Simulation summary

Y4CuS3 (#139) was studied in DFT-r2SCAN, where its net magnetic moment equals 0.00 μB per formula unit.

CdI2-type hafnium disulphide was studied in r2SCAN+rVV10, where its total magnetic moment per formula unit equals 0.00 μB.